Calculated properties

Crystal	Space group	Method	Result
Bi(NO3)(SeO3)	C2/c	r²SCAN+rVV10	computed layer band gap 3.92 eV; computed layer least direct gap 3.99 eV; computed layer band gap with spin-orbit coupling 3.35 eV
rhombohedral Y2SiAt2	R-3m	HSE06	computed layer band gap 0.51 eV
rhombohedral Sr3Bi2Te2S4	R-3m	HSE06	computed layer band gap 2.11 eV
monoclinic MgAsS3	C2/m	HSE06	computed layer band gap 3.33 eV
SnNb2Te4	P21/c	HSE06	computed layer band gap 0.58 eV
monoclinic ordered TiTe0.5Se1.5	C2/m	r²SCAN+rVV10	computed layer band gap 0.00 eV
monoclinic ZnPSeS2	C2/m	HSE06	computed layer band gap 3.03 eV
PuSe2Br2	P-1	HSE06	computed layer band gap 1.02 eV
orthorhombic AuInTe2	Pccm	r²SCAN+rVV10	computed layer band gap 1.91 eV; computed layer least direct gap 2.20 eV; computed layer band gap with spin-orbit coupling 1.70 eV
monoclinic silver tetrafluoroaurate	C2/c	HSE06	computed layer band gap 3.09 eV
monoclinic CeS3	P21/m	r²SCAN+rVV10	computed layer band gap 0.85 eV; computed layer least direct gap 0.88 eV
monoclinic magnesium hexafluoroantimonate	C2	HSE06	computed layer band gap 7.09 eV